DFT results

1. Zn$_{2}$SiO$_{4}$-III, Zn-site Mn (MnZn): the study of a defect in HSE06 (in r²SCAN's lattice) donor level below the CBM (HSE06) 3.45 eV, depth of the deepest CTL from the closest band edge (HSE06 hybrid functional) 1.25 eV
2. chalcopyrite ZnGeSb$_{2}$ (I-42d), Sb-site Te (TeSb): a hydrogen-like model (on r²SCAN's band mass) (remark: a hydrogen-like estimate) donor level below the CBM (HSE06) 0.00 eV, depth of the deepest CTL from the closest band edge (HSE06 hybrid functional) 0.00 eV
3. Cu$_{2}$GeI$_{4}$ (P-3m1), interstitial H (H$_{i}$): the study of a defect in HSE06 (with r²SCAN+rVV10's lattice and size correction) donor level below the CBM (HSE06) 1.86 eV, HSE06 acceptor ionisation energy of the defect, measured from the top of the valence band 0.48 eV, depth of the deepest CTL from the closest band edge (HSE06 hybrid functional) 0.48 eV, HSE06 defect formation energy of interstitial hydrogen in the +1 charge state (Fermi level at the VBM, H$_{2}$ gas reservoir) 1.80 eV
4. Ga$_{27}$As$_{26}$N (P1), Ga-site Mo (MoGa): the study of a defect in HSE06 (with r²SCAN's lattice and size correction) donor level below the CBM (HSE06) 0.53 eV, depth of the deepest CTL from the closest band edge (HSE06 hybrid functional) 0.53 eV